DFT results

(110)-oriented orthorhombic DyAlO3 surface, O termination above a half layer of O and Dy, from the bulk band edges
functional: DFT-HSE06
remark: 4f levels left out
surface EA: 0.3 eV

Hg2TcF5 (C2/m)
functional: r2SCAN+rVV10
DOS at the Fermi level (SOC included): 0.11 per eV per atom

Ba3HfTi2O9 (P-3m1)
functional: DFT-r2SCAN
direction-averaged optical dielectric constant: 5.346
directionally averaged long-wavelength refractive index: 2.312
linear birefringence (e-ray index minus o-ray index): -0.006

CuGa2AsS2 (I-4m2), substitutional carbon impurity at the arsenic site (C_As), Δμ at the growth limit of lowest defect ΔHf
functional: r2SCAN with HSE06 band edges
formation energy with the Fermi level at midgap: 1.15 eV

La7Rh4Pt (Cm)
functional: DFT-r2SCAN
n(La 5d) per atom summed over filled states: 2.0
La 5d-band center vs. EF (occupied states): -2.11 eV
n(La 4f) per atom summed over filled states: 0.2
La 4f-band center vs. EF (occupied states): -2.13 eV
n(Rh 4d) per atom summed over filled states: 8.4
Rh 4d-band center vs. EF (occupied states): -2.47 eV

InNpSnCl6 (P-31c)
functional: r2SCAN+U
nearest-neighbour Np–Cl distance: 2.77 Å
nearest-neighbour Sn–Cl distance: 2.84 Å
nearest-neighbour In–Cl distance: 3.20 Å

Ir (111) deposited on SrMoO4 (112)
functional: r2SCAN+rVV10 with HSE06 band edges
n-SBH: 1.68 eV

SrLaAgIn (F-43m)
functional: DFT (LDA)
volume per atom: 28 Å^3/atom